DFT results

corundum Al2O3, diffusion of interstitial Si, +4 charge state | HSE06 (remark: r2SCAN's barrier changed by +0.51 eV from the smaller supercell to the larger, so it may not be converged in the cell's size; r2SCAN's value in the smaller cell, where this and the later corrections are taken, differs from the larger cell's by 0.51 eV; this method missed its lab check) | migration energy barrier for 3D percolation 3.21 eV